Calculated properties

Compound  Symmetry  System  Method  Mean-field Curie temperature by linear response [K]
CrSeI  P4₂/mmc  transition: Curie  PBE linear response, mean field  367